Computed values

[r2SCAN+U] rhombohedral LiLa2FeO6 (space group R-3, No. 148): stabilisation energy of the polar phase relative to the non-polar reference = 0.0 meV/atom, polarisation switching energy barrier E_b = 0.0 meV/atom
[r2SCAN] WO3 (space group R3c): stabilisation energy of the polar phase relative to the non-polar reference = 25.7 meV/atom, polarisation switching energy barrier E_b = 25.7 meV/atom